Calculated properties

TlZnSnBr5 (space group C2/c) by r2SCAN+rVV10 => computed minimum direct energy gap 2.80 eV, bandgap calculated with spin–orbit coupling (SOC) 2.57 eV
rhombohedral antimony triselenide by GW (G0W0@HSE06) => computed minimum direct energy gap 0.42 eV, Z_VBM 0.76, Z(CBM) 0.78, bandgap calculated with spin–orbit coupling (SOC) 0.30 eV, computed lowest direct bandgap including spin-orbit interaction 0.30 eV; vs experimental value: Sb2Se3 (orthorhombic, Pnma): smallest direct gap 1.17 eV (298 K); Sb2Se3 (phase not stated): band gap 1.2 eV (direct, approximate value)